GGA-PBE run on AlSi2N3H2 (Cmc21, orthorhombic) finished: unit cell volume (32 atoms) = 405.4 Å³
PET-OMAD-S (machine-learned potential) run on TlMgSbBr6 (P312) finished: unit cell volume (9 atoms) = 305.4 Å³
BEEF-vdW run on RbCuGe2 (P42/mmc, tetragonal) finished: unit cell volume (Z = 2) = 394.2 Å³
r²SCAN run on CoZn2Si (F-43m) finished: unit cell volume = 193.6 Å³, number of formula units Z = 4
r2SCAN+rVV10 run on β-lithium orthovanadate finished: unit cell volume = 165.3 Å³, number of atoms in the cell = 16
MACE-MPA-0 (machine-learned potential) run on LaCuOTe (P4/nmm) finished: unit cell volume = 163.8 Å³, number of formula units Z = 2
r²SCAN run on WVGe2Si2 (P4mm, tetragonal) finished: unit cell volume (6 atoms) = 83.22 Å³
GGA-PBE run on Cs3La3Si2Cl4 (Cc) finished: unit cell volume = 1882 Å³, number of atoms in the cell = 48